Calculated properties

Formula & Space group & System & Method & Result \\
\hline
BiMgPbH & P4/nmm & on the lattice of BaMgBiH & WC & D(E) averaged from about 0.2 eV below to about 0.2 eV above EF 0.153 states/eV per atom \\
PaAuI6 & P-1 & - & r²SCAN+rVV10 & avg. Bader charge (Au) 0.00 e; avg. Bader charge (Pa) 2.13 e; avg. Bader charge (I) -0.35 e \\